DFT results

formula & space group & theory & result \\
\hline
Pd6FeTa & P4/mmm & r²SCAN & unit cell volume (Z = 1) 118.7 Å³; volume per atom 14.84 Å³ \\
TcO3F & P21 & r²SCAN+rVV10 & unit cell volume (10 atoms) 140.9 Å³ \\
Ni8CuAg5 & Amm2 & r²SCAN & unit cell volume 365.0 Å³; number of formula units Z 2; volume per atom 13.04 Å³ \\
Ga2Pt8As & P4/mmm & r²SCAN & unit cell volume (11 atoms) 169.9 Å³ \\
Si2Se & P21212 & HSE06+D3 & unit cell volume (6 atoms) 123.4 Å³; volume per atom 20.57 Å³ \\
SnZrSr2O6 & P4/mmm & PET-OMat-S (machine-learned potential) & unit cell volume 142.3 Å³; number of atoms in the cell 10 \\
ordered Sn0.5Si0.5O2 & Cmmm & r²SCAN & unit cell volume 118.6 Å³; number of atoms in the cell 12 \\
cubic SrTiO3 & Pm-3m & r²SCAN & unit cell volume (Z = 1) 59.64 Å³ \\
ordered Mg0.5Hg0.5Te & P3m1 & r²SCAN+D4 & unit cell volume (4 atoms) 136.9 Å³; volume per atom 34.24 Å³ \\
WLa2O6 & R-3 & MACE-MPA-0 (machine-learned potential) & unit cell volume (hexagonal axes, 27 atoms) 521.2 Å³ \\
Ni8PdAu3 & P-6m2 & PET-OMat-S (machine-learned potential) & unit cell volume 159.2 Å³; number of atoms in the cell 12; volume per atom 13.27 Å³ \\
Pt2ScYMg & I-4m2 & PET-OMat-S (machine-learned potential) & unit cell volume (Z = 2) 210.3 Å³ \\
Ir3CoMgO8 & P63mc & PBE+U & unit cell volume (26 atoms) 305.5 Å³; volume per atom 11.75 Å³ \\
Ga4PNSb2 & I-4 & LDA & unit cell volume (16 atoms) 325.4 Å³ \\
alpha-MgCl2 & R-3m & r²SCAN+rVV10 & unit cell volume (hexagonal axes, 9 atoms) 197.7 Å³ \\
CuHgPuO5 & C2/c & r²SCAN+U & unit cell volume 483.8 Å³; number of atoms in the cell 32; volume per atom 15.12 Å³ \\
NaCrSe2 & R-3m & LDA & unit cell volume (hexagonal axes, Z = 3) 232.3 Å³ \\
α-Mg & - & PBE0 & unit cell volume (2 atoms) 45.42 Å³ \\
CaSrSeS & R3m & HSE06+D3 & unit cell volume (hexagonal axes) 305.5 Å³; number of formula units Z 3 \\
TcSrBr6 & C2/m & r²SCAN+rVV10 & unit cell volume (Z = 2) 504.3 Å³; volume per atom 31.52 Å³ \\
Al4N3As & Cm & HSE & unit cell volume (Z = 2) 207.4 Å³ \\
Rh5La & P6/mmm & PET-OMat-S (machine-learned potential) & unit cell volume 105.8 Å³; number of atoms in the cell 6 \\
SnBaLi2 & Pmmn & r²SCAN+rVV10 & unit cell volume (Z = 2) 223.9 Å³ \\
Sc2Ba3O5F2 & I4/mmm & LDA & unit cell volume (Z = 2) 363.4 Å³ \\